Calculated properties

Compound  Space group  Functional  Remark  Result
BiCdO2I  #99  r2SCAN+rVV10  -  unit cell volume (Z = 1) 113.7 Å³
Cs2KSbF6  #225  PET-OMat-S (machine-learned potential)  -  unit-cell volume 897.2 Å³; number of formula units Z 4
RbCdHg3As3  #25  PBE  -  volume of the conventional unit cell (8 atoms) 219.9 Å³
MgFeB3O7  Cmme  PBE+U  -  unit-cell volume 421.9 Å³; number of formula units Z 4
Ag8Cu8Hg8CrGe7S32  I-4  r²SCAN  -  unit cell volume (Z = 2) 2733 Å³
SrLaNi4Pt6  #191  r²SCAN  -  unit cell volume (12 atoms) 202.4 Å³; volume per atom 16.87 Å³
Ti2AlB2  Cmmm  r²SCAN  -  unit cell volume (10 atoms) 113.2 Å³; volume per atom 11.32 Å³
α-Li2O  -  HSE06  -  volume of the conventional unit cell 95.25 Å³; number of atoms in the cell 12; volume per atom 7.938 Å³
PbHfO3  I4/mcm  LDA  -  unit cell volume 267.4 Å³; number of formula units Z 4; volume per atom 13.37 Å³
NaH3N3C3O3Cl  R3m  r²SCAN  -  unit cell volume (hexagonal axes) 565.7 Å³; number of atoms in the cell 42
La3Co2TlSn6  #65  r²SCAN  -  cell volume V (24 atoms) 597.8 Å³; volume per atom 24.91 Å³
SbI  #194  LDA  -  unit cell volume (Z = 2) 115.9 Å³
Ca2MgInN  P4/mmm  r²SCAN  -  unit-cell volume (Z = 1) 106.9 Å³
Cs2RbGaOS2  #14  r²SCAN  -  cell volume 844.8 Å³; number of formula units Z 4
Ta5Mo  #65  r²SCAN  -  unit cell volume 211.0 Å³; number of formula units Z 2
HfSn2SiO8  #65  MACE-MPA-0 (machine-learned potential)  -  volume of the conventional unit cell (24 atoms) 273.0 Å³
MnSi2  #225  HSE06  -  unit cell volume (Z = 4) 171.8 Å³
MgZrCo2  #225  EAM (force field)  -  volume of the conventional unit cell (Z = 4) 256.6 Å³
Mo4S3Se4Te  #156  PBE+D3(BJ)  -  conventional cell volume 230.8 Å³; number of formula units Z 1
Hf4Zr4C3N5  Cm  vdW-DF-C09  -  conventional cell volume (Z = 2) 385.4 Å³
B4N2PAs  #156  r²SCAN  -  conventional cell volume (Z = 1) 74.20 Å³
Ga3AlB2N6  #8  LDA  -  unit cell volume 270.4 Å³; number of formula units Z 2
Y3IrAu2Zn3  #189  r²SCAN  -  conventional cell volume 181.8 Å³; number of atoms in the cell 9; volume per atom 20.20 Å³
MoGaGe  #153  r²SCAN  -  conventional cell volume 135.2 Å³; number of formula units Z 3
Mg2ZnCd2S5  Imm2  r²SCAN  -  unit cell volume 460.6 Å³; number of formula units Z 2
LaAu3GaAl  #10  RPBE  -  unit cell volume 126.1 Å³; number of atoms in the cell 6
Sc2AgSn  #225  PET-OMat-S (machine-learned potential)  -  unit cell volume 343.5 Å³; number of formula units Z 4
ordered NiGe0.25Si0.75  #6  GFN1-xTB (tight binding)  doubtful: it relaxed to a cell whose proportions differ from the given one's by over 8%  cell volume 110.6 Å³; number of atoms in the cell 8; volume per atom 13.83 Å³
Ta12Cu3Ni  #139  HSE12s  -  cell volume V 529.2 Å³; number of atoms in the cell 32
SbGaO3  Cm  HSE06  -  unit-cell volume (Z = 2) 132.1 Å³
CrAu3  #221  r²SCAN  -  cell volume V (Z = 1) 68.40 Å³
Mn2O3  #148  r2SCAN+U+rVV10  -  unit cell volume (hexagonal axes) 305.1 Å³; number of atoms in the cell 30